{"formula": "As1 Ga1 La2", "sg": "Cmcm", "xc": "r2SCAN+rVV10", "occupation n_5d per La atom": 1.9, "occupation n_4f per La atom": 0.1, "barycentre of the filled part of the La 4f band referenced to the Fermi energy [eV]": -1.54, "occupation n_4s per Ga atom": 1.1, "barycentre of the filled part of the Ga 4s band referenced to the Fermi energy [eV]": -5.68, "occupation n_4p per Ga atom": 2.2}
{"formula": "MgIn₂Te₄ (magnesium indium telluride)", "sg": "R3̄m", "xc": "r2SCAN+rVV10", "formation enthalpy [eV atom⁻¹]": -0.59}
{"formula": "Mn6 S1 Se4 Te1", "sg": "P3m1", "case": "on the lattice of Zn6SSe4Te", "xc": "PBEsol", "net magnetization [μ_B/atom]": 2.35}
{"formula": "MgNi3Al2", "sg": "P4/mmm", "xc": "r2SCAN", "C11 [GPa]": 185, "C12 [GPa]": 119, "C13 [GPa]": 108, "C33 [GPa]": 176, "C44 [GPa]": 107, "C66 [GPa]": 104}
{"formula": "Mg2SnSiP4", "sg": "I-4", "case": "Ga substituting for Sn, 1 in 8", "xc": "MACE-MPA-0 (machine-learned potential)", "ΔE_sub [eV]": -0.45}
{"formula": "Ba1 Cu1 F1 O4 P1", "sg": "P2₁2₁2₁", "xc": "r2SCAN", "shear modulus μ [GPa]": 38.4, "elastic modulus [GPa]": 100, "negative ratio of transverse to axial strain": 0.30, "mass density [g/cc]": 5.02, "bulk modulus [GPa]": 83.8, "A^U": 0.29}
{"formula": "C₈H₆BCl₂N", "sg": "P1̄", "xc": "r2SCAN+rVV10", "m_e* at 5° from a [mₑ]": 6.0, "effective electron mass along a direction 5° from [010] [mₑ]": 8.5, "m_e* (3° from c*) [mₑ]": 33}
{"formula": "Cd1 Mg1 O2", "sg": "R3m", "case": "oxygen vacancy, site 3a at 0 0 0.89, in the growth that favours it most", "xc": "r2SCAN with HSE06 band edges", "remark": "further charges may be stable", "defect formation energy E^f for a mid-gap Fermi level [eV]": 0.04}
{"formula": "Ga2 Mo1 Ti3(101̄2) surface", "sg": "P3̄m1", "xc": "r2SCAN", "WF [eV]": 3.89}
{"formula": "Na3CuF7", "sg": "Cm", "xc": "r2SCAN", "mean atomic volume [Å3/atom]": 12.6}
{"formula": "Si2 Te1", "case": "freestanding sheet", "xc": "r2SCAN", "WF [eV]": 4.17}
{"formula": "Br12 Cd1 Ge5", "sg": "C2/m", "xc": "r2SCAN+rVV10", "hole effective mass perpendicular to the ab plane [mₑ]": 1.6, "a-axis hole mass m_h,a [mₑ]": 2.6, "hole effective mass along the b axis [mₑ]": 2.7}
{"formula": "MgSi₀.₇₅Ge₀.₂₅P₂", "sg": "I4̄2d", "case": "randomly mixed alloy", "xc": "HSE06", "bandgap calculated with spin–orbit coupling (SOC) [eV]": 2.01, "calculated bowing constant of the band gap [eV]": 0.08}
{"formula": "Hf2 S4 V1", "sg": "C2/m", "xc": "r2SCAN", "modulus of the V atomic spin moment with SO coupling [μB]": 2.05}
{"formula": "C1 Ge2 Mn2 Sc2", "sg": "C2/m", "xc": "r2SCAN", "net magnetization [μ_B/atom]": 0.00}
{"formula": "Al1 F6 Na1 Sr1", "sg": "P312", "xc": "HSE06+BSE", "E_b^exc of the direct-exciton ground state [eV]": 1.851, "lowest bright exciton energy [eV]": 7.385, "refractive index at λ = 589 nm from the Bethe–Salpeter equation": 1.449}
{"formula": "Cd₂B₂O₅ (cadmium pyroborate)", "sg": "P1̄", "case": "cadmium interstitial, in the growth that favours it most", "xc": "r2SCAN with HSE06 band edges", "remark": "further charges may be stable", "defect formation energy E^f for a mid-gap Fermi level [eV]": 1.26}
{"formula": "Hf2 S6 V1", "sg": "R3̄", "case": "at 1 GPa", "xc": "AM05+SOC", "net magnetization [μ_B/atom]": 0.11}
{"formula": "Be1 Cd1 Te2", "sg": "I4̄2d", "case": "iodine substitutional on tellurium", "xc": "HSE06", "(1+/1−) defect level above the top of the valence band [eV]": 2.21, "(1+/1−) defect level below the bottom of the conduction band [eV]": 0.52}
{"formula": "Rh2 Ti1 Zn1", "sg": "Fm3̄m", "xc": "PBEsol", "mean atomic volume [Å3/atom]": 13.6}
{"formula": "Pd2 Sc2 Sn1(100) surface", "sg": "P4/mbm", "case": "3.7 Å film", "xc": "r2SCAN", "mean nearest-neighbour (NN) spacing [Å]": 2.729, "geometric slab thickness excluding atomic radii [Å]": 2.507, "shortest interatomic distance d_min [Å]": 2.649}
{"formula": "Al1 Cs1 P2 S5 Se2", "sg": "C2", "xc": "r2SCAN+rVV10", "average net Bader charge per Cs atom [e]": 0.85, "average net Bader charge per Al atom [e]": 2.33, "average net Bader charge per P atom [e]": 1.26, "average net Bader charge per Se atom [e]": -0.64, "average net Bader charge per S atom [e]": -0.88}
{"formula": "Au3 La2 Rh1 Sn4", "sg": "P4̄m2", "xc": "r2SCAN", "mean atomic volume [Å3/atom]": 23.9}
{"formula": "Ru5 Ta4 V1", "sg": "P4/mmm", "xc": "r2SCAN", "C11 [GPa]": 416, "C12 [GPa]": 164, "C13 [GPa]": 210, "C33 [GPa]": 354, "C44 [GPa]": 69.2, "C66 [GPa]": 66.0}
{"formula": "Na₃As (sodium arsenide)", "sg": "P6₃/mmc", "xc": "r2SCAN", "ratio of bulk modulus to shear modulus": 1.58, "compressional wave velocity [km/s]": 4.35, "transverse sound velocity [km/s]": 2.55, "mean sound velocity v_m [km/s]": 2.83, "Θ_D [K]": 289, "theoretical minimum κ_L [W m-1 K-1]": 0.62}
{"formula": "C₇H₈O₂Te", "sg": "P1̄", "case": "-1.5% uniaxial strain along [010]", "xc": "HSEsol", "calculated smallest direct gap [eV]": 2.932}
{"formula": "Hg2 Se1 Te4 Zn3", "sg": "R3m", "xc": "PBEsol", "elastic stiffness c44 [GPa]": 17.02, "Poisson's ratio (Voigt–Reuss–Hill average)": 0.325, "longitudinal wave speed c_L in a polycrystal [km/s]": 3.310, "transverse acoustic velocity v_T in polycrystalline form [km/s]": 1.685, "Debye temperature derived from elastic moduli [K]": 182.4}
{"formula": "Co5 Hf6 Ir1", "sg": "Immm", "xc": "r2SCAN + spin-orbit coupling", "MCA constant [MJ/m³]": 0.66, "anisotropy field [T]": 4.8, "dimensionless magnetic hardness (κ)": 2.64, "theoretical (BH)_max [kJ/m³]": 24, "spin magnetization [T]": 0.35}
{"formula": "amorphous Al59Sc34Hf7 oxide", "xc": "r2SCAN+rVV10", "remark": "a learned potential made the glass", "vibrational specific heat (harmonic, T = 100 K) [J/g·K]": 0.203, "vibrational specific heat (harmonic, T = 150 K) [J/g·K]": 0.346, "vibrational specific heat (harmonic, T = 200 K) [J/g·K]": 0.467, "vibrational specific heat (harmonic, T = 250 K) [J/g·K]": 0.563, "vibrational specific heat (harmonic, T = 300 K) [J/g·K]": 0.637, "vibrational specific heat (harmonic, T = 400 K) [J/g·K]": 0.734}
{"formula": "Cs1 I6 Sc1 V1", "sg": "P312", "xc": "r2SCAN+U+rVV10", "principal component of the electric field gradient at the cesium site [×10²¹ V/m²]": -5.60, "η of the EFG at Cs": 0.00, "modulus of the cesium nuclear quadrupole coupling e²Qq/h [MHz]": 0.464, "highest-frequency Cs NQR line [MHz]": 0.099, "principal component of the electric field gradient at the scandium site [×10²¹ V/m²]": -0.011, "η of the EFG at Sc": 0.00}
{"formula": "P2 S8 Zr1(001) surface", "sg": "P4̄n2", "case": "half a layer of S termination above P", "xc": "r2SCAN+rVV10", "specific surface energy [J m⁻²]": 0.22}
{"formula": "C22H28Br2N4O2PdS2", "sg": "P-1", "xc": "HSE06", "calculated minimum vertical gap between the valence and conduction bands [eV]": 3.19, "bandgap calculated with spin–orbit coupling (SOC) [eV]": 3.16}